Calculated properties

We ran GGA-PBEsol on orthorhombic Rh2Cu7 (Fmmm) (on the lattice of Rh2Pt7) and found that its mean distance to the nearest neighbour is 2.720 Å and its mean distance from the Cu site to its 12 nearest neighbours is 2.753 Å.
We ran r²SCAN on the (11-20) surface of Ba2CuZn (R3m) (8.9 Å film) and found that its mean distance to the nearest neighbour is 2.863 Å, its distance between the film's outermost nuclei is 6.832 Å and its shortest distance between two atoms is 2.447 Å.
When a (0001)-cut slab of Au3Sb2 (about 8 Å thick, with Ni for the outermost Au) is calculated with GGA-PBEsol, the mean distance to the nearest neighbour is 2.543 Å, the height between the outermost atoms is 5.712 Å and the distance from a replaced site to the nearest atom of the rest of the film is 2.460 Å.
When orthorhombic Hf2Nb3MoN6 (Amm2) (-3% biaxial strain in the (001) plane, other dimensions held) is calculated with r²SCAN, the mean distance to the nearest neighbour is 2.155 Å, the shortest distance from Hf to its first shell of neighbours is 2.187 Å and the longest distance from Hf to its first shell of neighbours is 2.259 Å.